Calculated properties

When ZnAt2 (space group P-3m1) is calculated with DFT-LDA, the wavenumber of the lowest-lying optical phonon at the Brillouin zone centre (negative if imaginary) is 43.11 cm-1, the mean high-frequency relative permittivity is 8.555 and the n_avg (long-wavelength limit, mean over directions) is 2.925. When In2SrBa2O6 (space group C2/m) is calculated with SevenNet-0 (machine-learned potential), the wavenumber of the lowest-lying optical phonon at the Brillouin zone centre (negative if imaginary) is -73.54 cm-1. When AlBN2 (space group Pmc21) (at 2 GPa) is calculated with DFT (PBEsol), the wavenumber of the lowest-lying optical phonon at the Brillouin zone centre (negative if imaginary) is 251.0 cm-1, the mean phonon thermal conductivity κph at a temperature of 300 K is 81.87 W/mK and the average κL at 300 K (isotopically pure) is 83.24 W/mK. When In3GaPSb3 (space group Pm) (+3% shear strain between [001] and [010]) is calculated with SevenNet-l3i5 (machine-learned potential), the wavenumber of the lowest-lying optical phonon at the Brillouin zone centre (negative if imaginary) is 30.09 cm-1. When LuLiTe2 (space group R-3m) is calculated with PET-MAD-S 1.6 (machine-learned potential), the wavenumber of the lowest-lying optical phonon at the Brillouin zone centre (negative if imaginary) is 94.53 cm-1. We ran DFT (r2SCAN) on BiTaLi2O6 (space group R3) (+1.5% biaxial strain in the (0001) plane) and found that its wavenumber of the lowest-lying optical phonon at the Brillouin zone centre (negative if imaginary) is 158.7 cm-1, its mean high-frequency relative permittivity is 5.348, its n_avg (long-wavelength limit, mean over directions) is 2.312 and its birefringence Δn (ne − no) is 0.062. When Ga3In2As4Sb (space group R3m) (-2% biaxial strain in the (0001) plane) is calculated with PET-OMAD-S (machine-learned potential), the wavenumber of the lowest-lying optical phonon at the Brillouin zone centre (negative if imaginary) is 26.61 cm-1. We ran DFT (PBEsol) on ordered Mg0.25Zn0.75S (space group R3m) and found that its wavenumber of the lowest-lying optical phonon at the Brillouin zone centre (negative if imaginary) is 50.00 cm-1. We ran DFT (PBEsol) on In3AlNP3 (space group Cm) and found that its wavenumber of the lowest-lying optical phonon at the Brillouin zone centre (negative if imaginary) is 52.09 cm-1. We ran DFT (PBEsol) on LaYGaSi (space group F-43m) and found that its wavenumber of the lowest-lying optical phonon at the Brillouin zone centre (negative if imaginary) is 135.1 cm-1. When Ga2Mn2YC (space group P4/mmm) (-2% uniaxial strain along [100]) is calculated with DFT (PBEsol), the wavenumber of the lowest-lying optical phonon at the Brillouin zone centre (negative if imaginary) is 137.6 cm-1. We ran DFT (r2SCAN) on Al2PAs (space group R-3m) and found that its wavenumber of the lowest-lying optical phonon at the Brillouin zone centre (negative if imaginary) is 54.59 cm-1 and its lattice thermal conductivity κ⊥ (normal to c) at 300 K is 52.54 W/mK. We ran SevenNet-l3i5 (machine-learned potential) on InRh2Fe (space group P4/mmm) (at 12 GPa) and found that its wavenumber of the lowest-lying optical phonon at the Brillouin zone centre (negative if imaginary) is 100.8 cm-1. When Cu3Rh2Ba (space group P6/mmm) is calculated with hybrid DFT (HSE06), the wavenumber of the lowest-lying optical phonon at the Brillouin zone centre (negative if imaginary) is 74.58 cm-1. When scandium vanadate (space group Cmcm) is calculated with r2SCAN+D3(BJ), the wavenumber of the lowest-lying optical phonon at the Brillouin zone centre (negative if imaginary) is 142.8 cm-1, the mean high-frequency relative permittivity is 4.147 and the n_avg (long-wavelength limit, mean over directions) is 2.036. When GaIr3Y2 (space group R-3m) is calculated with PET-OMat-S (machine-learned potential), the wavenumber of the lowest-lying optical phonon at the Brillouin zone centre (negative if imaginary) is 55.16 cm-1. When CoYSi (space group P4/nmm) is calculated with HISS (remark: doubtful: it relaxed to a cell whose proportions differ from the given one's by over 8%), the wavenumber of the lowest-lying optical phonon at the Brillouin zone centre (negative if imaginary) is 140.0 cm-1. When SrMg2P2O8 (space group P-3) is calculated with DFT (r2SCAN), the wavenumber of the lowest-lying optical phonon at the Brillouin zone centre (negative if imaginary) is 83.84 cm-1, the mean phonon thermal conductivity κph at a temperature of 300 K is 2.106 W/mK, the lattice thermal conductivity κ⊥ (normal to c) at 300 K is 2.153 W/mK, the κph ∥ c at 300 K is 2.011 W/mK and the average κL at 300 K (isotopically pure) is 2.109 W/mK. When PdCo4Pt (space group P2/m) is calculated with DFT (r2SCAN), the wavenumber of the lowest-lying optical phonon at the Brillouin zone centre (negative if imaginary) is 56.72 cm-1. We ran HSE06+D3(BJ) on ordered GaSe0.5S0.5 (space group P3m1) (+1.5% uniaxial strain along [1-100]) and found that its wavenumber of the lowest-lying optical phonon at the Brillouin zone centre (negative if imaginary) is 24.00 cm-1. We ran PET-MAD-S 1.6 (machine-learned potential) on Hg3Zn2S5 (space group R3m) and found that its wavenumber of the lowest-lying optical phonon at the Brillouin zone centre (negative if imaginary) is 19.23 cm-1. We ran DFT (PBEsol) on Sn5SSe3Te (space group R3m) (-0.75% uniaxial strain along [0001]) and found that its wavenumber of the lowest-lying optical phonon at the Brillouin zone centre (negative if imaginary) is 20.37 cm-1. When ordered In0.2Al0.8P (space group R3m) is calculated with DFT (r2SCAN), the wavenumber of the lowest-lying optical phonon at the Brillouin zone centre (negative if imaginary) is 55.09 cm-1, the mean phonon thermal conductivity κph at a temperature of 300 K is 39.25 W/mK, the lattice thermal conductivity κ⊥ (normal to c) at 300 K is 51.23 W/mK and the average κL at 300 K (isotopically pure) is 39.31 W/mK. When ordered Ge0.25Si0.75 (space group I-42d) is calculated with DFT (r2SCAN), the wavenumber of the lowest-lying optical phonon at the Brillouin zone centre (negative if imaginary) is 123.2 cm-1. When Ba2ZnTe2F2 (space group P-4m2) is calculated with DFT (r2SCAN), the wavenumber of the lowest-lying optical phonon at the Brillouin zone centre (negative if imaginary) is 62.93 cm-1, the mean high-frequency relative permittivity is 5.199 and the n_avg (long-wavelength limit, mean over directions) is 2.280. We ran MEAM (force field) on Fe3Co2 (space group C2/m) (+1.2% biaxial strain in the (001) plane) and found that its wavenumber of the lowest-lying optical phonon at the Brillouin zone centre (negative if imaginary) is 90.54 cm-1. We ran DFT (r2SCAN) on SnZn2Se4 (space group I-4) (at 1.5 GPa) and found that its wavenumber of the lowest-lying optical phonon at the Brillouin zone centre (negative if imaginary) is 71.23 cm-1, its mean high-frequency relative permittivity is 7.276 and its n_avg (long-wavelength limit, mean over directions) is 2.697. When K2ThCu2S4 (space group C2/m) (at 1.5 GPa) is calculated with PET-OMat-S+D3(BJ) (machine-learned potential), the wavenumber of the lowest-lying optical phonon at the Brillouin zone centre (negative if imaginary) is 77.85 cm-1. We ran hybrid DFT (HSE06) on Cu2Nb (space group P6/mmm) and found that its wavenumber of the lowest-lying optical phonon at the Brillouin zone centre (negative if imaginary) is 105.9 cm-1. We ran hybrid DFT (HSE06) on GaW2C (space group R3m) (+1.2% biaxial strain in the (0001) plane) and found that its wavenumber of the lowest-lying optical phonon at the Brillouin zone centre (negative if imaginary) is 112.2 cm-1. We ran DFT (PBEsol) on Ga2CuPd (space group Fm-3m) and found that its wavenumber of the lowest-lying optical phonon at the Brillouin zone centre (negative if imaginary) is 105.3 cm-1. When GaV (space group Cmcm) (+1.5% biaxial strain in the (001) plane, other dimensions held) is calculated with DFT (r2SCAN), the wavenumber of the lowest-lying optical phonon at the Brillouin zone centre (negative if imaginary) is -44.67 cm-1.